Computed values

Calculations on tetragonal Pd2Lu5Sb (I4/mcm, tetragonal) with DFT (r2SCAN) yield a unit cell volume (32 atoms) of 758.7 Å³ and a volume per atom of 23.71 Å³.
With DFT (r2SCAN), we obtain for monoclinic AgMo6C (Cm, monoclinic) a unit cell volume of 2346 Å³ and a number of atoms in the cell of 160.
With DFT (PBEsol), we obtain for MnCr5 (Cmmm) a unit cell volume (Z = 2) of 132.5 Å³.
With PBEsol+U, we obtain for 3R-copper indium oxide a unit cell volume (hexagonal axes) of 164.5 Å³ and a number of formula units Z of 3.